compound; symmetry; system; functional; remark; result
TlPb2NpBr8; P2/m; -; r2SCAN+rVV10 shifted to the HSE06 gap; -; "optical absorption edge at 1 μm⁻¹ (direct transitions only) 3.30 eV; calculated E_onset − Eg 0.19 eV; optical absorption coefficient for vertical transitions at a wavelength of 589 nm 0.00 per μm; ideal solar conversion efficiency of a 0.5 micron thick PV cell without phonon-assisted absorption 2.2 %"
Sc3HfC2Se2; P3m1; -; r²SCAN; -; "real part of the dielectric function at 633 nm 15; Im(ε) at 633 nm 8.5"
Cd₂OS; Cmc2₁, #36; -; r²SCAN; -; "longitudinal piezoelectric e constant maximised over direction 1.40 C m⁻²; longitudinal piezoelectric d constant maximised over direction 47.5 pC/N; highest shear-mode piezoelectric charge coefficient 58.5 pC/N; magnitude of the hydrostatic piezoelectric coefficient dh 11.0 pC/N; maximum longitudinal piezoelectric voltage coefficient g33* 252 mV m/N; maximum thickness-mode electromechanical coupling coefficient k_t² 17.3 %"
Pt(111)/Ti-terminated Ti₂SC(0001) stack; -; -; r2SCAN+rVV10; this method failed its lab check; "W_sep 5.90 J/m²; min(W_sep, 2γ_metal) 4.20 J/m²; contact angle 0 deg"
LuFe₂B₂; I4/mmm, #139; -; r²SCAN; -; "reflectance at 450 nm 51 %; reflectance at 550 nm 56 %; reflectance at 633 nm 54 %; reflectance at 650 nm 54 %"
NaMn₅S₈; P1, #1; -; r²SCAN; -; "stiffness coefficient c24 5.8 GPa; stiffness coefficient c25 0.8 GPa; stiffness coefficient c26 4.3 GPa; stiffness coefficient c34 3.9 GPa; stiffness coefficient c35 -8.1 GPa; stiffness coefficient c36 1.6 GPa"
Sr₇Hf(BO₃)₆; R-3, #148; -; r²SCAN; -; specific heat at constant volume at 298 K 0.479 J g⁻¹ K⁻¹
Hf₂ZrAuN; P4/mmm, #123; -; r²SCAN; -; "reflectance at 450 nm 54 %; reflectance at 550 nm 53 %; reflectance at 633 nm 49 %; reflectance at 650 nm 49 %"
glassy Ti₀.₆₅Al₀.₂₉Si₀.₀₆Ox; -; -; r2SCAN with HSE06's shift; a learned potential made the glass; "calculated Tauc gap energy ET 4.123 eV; optical constant n at 633 nm 2.168"
ZnSb₂; I4₁22, #98; using the CdSb₂ cell parameters; GGA-PBEsol; -; lowest ω_opt(Γ) (< 0 if imaginary) 44.45 cm^-1
Hf₄Ta₂Ga₃C₃; C2/c, #15; -; r²SCAN; -; "n(Hf 5d) per atom summed over filled states 2.9; band center ε_5d − EF of occupied Hf states -3.08 eV; n(Ta 5d) per atom summed over filled states 3.8; band center ε_5d − EF of occupied Ta states -3.20 eV; n(Ga 4s) per atom summed over filled states 1.2; band center ε_4s − EF of occupied Ga states -6.33 eV"
chalcopyrite zinc silicon diarsenide; -; -; the RPA on a second structure type (on r2SCAN's orbitals); -; "relative energy of the α-NaFeO₂ structure type in the random-phase approximation 363 meV atom⁻¹; magnitude of the RPA total-energy difference relative to the α-NaFeO₂-type phase 363 meV atom⁻¹"
zinc zirconate; R-3c, #167; n-type carriers; r2SCAN with spin–orbit coupling; -; "thermopower at 600 K for a doping level of 1e+18 cm⁻³ -498 μV K⁻¹; thermopower at 600 K for a doping level of 1e+19 cm⁻³ -303 μV K⁻¹; thermopower at 600 K for a doping level of 1e+20 cm⁻³ -130 μV K⁻¹; thermopower at 600 K for a doping level of 1e+21 cm⁻³ -84 μV K⁻¹"
La2CuScTe5; Cmc21; (001) surface, ending in half a plane of La over Te and La, from the bulk band edges; r2SCAN+rVV10; -; surface ionization potential 4.27 eV
AuGeSiP₃; Cm, #8; -; r²SCAN; metallic, and in good metals electrons carry most of the heat; "Pugh's ratio B/G 2.11; speed of longitudinal sound waves 5.29 km s⁻¹; transverse sound velocity 2.85 km s⁻¹; Debye-averaged speed of sound 3.18 km s⁻¹; Debye temperature θD 350 K; κph,min 0.83 W/m·K"
C₅H₄O₃; P2₁2₁2₁, #19; -; r2SCAN+rVV10; -; "⟨q_Bader⟩(C) 0.63 e; ⟨q_Bader⟩(H) 0.11 e; ⟨q_Bader⟩(O) -1.19 e"
Ca2ZrTiSi2O10; P-1; -; PBE0; without LO-TO splitting; ω_max(Γ) 996 cm^-1
MgV2O5; Cmcm; -; r2SCAN+U; -; "1D u_rms(Mg) at 0 K 0.053 angstrom; 1D u_rms(V) at 0 K 0.038 angstrom; 1D u_rms(O) at 0 K 0.060 angstrom"
Cs2Ca2NpS6; C2/m; -; r2SCAN+rVV10; -; sulfur 3p band centre (filled states only, valence band top at zero) -1.29 eV
Ti2Ge; P-62m; -; r²SCAN; -; "ρ(300 K) for 8 nm × 8 nm wire (r2SCAN, SOC-corrected where applicable) 22.1 μΩ·cm; τ_Drude (300 K, r2SCAN, SOC-corrected where applicable) 19.3 fs; phonon contribution to the resistivity at 77 K from Ziman's formula with the r2SCAN functional and any spin-orbit coupling (SOC) correction 3.71 μΩ·cm; r2SCAN plasma energy including any spin-orbit correction 2.66 eV; (1/ρ)(dρ/dT) of the phonon-limited resistivity at 300 K in r2SCAN with any SOC correction 0.391 % per K; ratio of worst-direction to best-direction resistivity in r2SCAN, after any SOC correction 5.67"
Ca₂LaAgSe₄; P2/m, #10; n-type carriers; r2SCAN with spin–orbit coupling; -; "thermopower at 900 K for a doping level of 1e+18 cm⁻³ -616 μV K⁻¹; thermopower at 900 K for a doping level of 1e+19 cm⁻³ -421 μV K⁻¹; thermopower at 900 K for a doping level of 1e+20 cm⁻³ -226 μV K⁻¹; thermopower at 900 K for a doping level of 1e+21 cm⁻³ -57 μV K⁻¹"
Be5Te3Se2; I-4m2; -; r²SCAN; -; "n(Te 5s) per atom summed over filled states 1.4; tellurium 5s band centre (filled states only, valence band top at zero) -11.19 eV; n(Te 5p) per atom summed over filled states 4.1; tellurium 5p band centre (filled states only, valence band top at zero) -2.77 eV; n(Se 4p) per atom summed over filled states 4.3; selenium 4p band centre (filled states only, valence band top at zero) -3.42 eV"
Fe5Al8; I-43m; -; r²SCAN; -; "maximum magnetic moment on an individual atom 2.39 Bohr magnetons; net magnetization 0.00 T; magnitude of the spin polarisation P at the Fermi energy 0.00 %; energy of the lowest non-ferromagnetic order relative to the ferromagnetic state -31 meV per magnetic atom"
ordered Ga₀.₅Al₀.₅Sb; I-42d, #122; iron substituting for gallium; r2SCAN+rVV10 with HSE06 band edges; -; "number of unpaired electrons in the 0 charge state 5; number of unpaired electrons in the -1 charge state 4; number of unpaired electrons in the -2 charge state 3"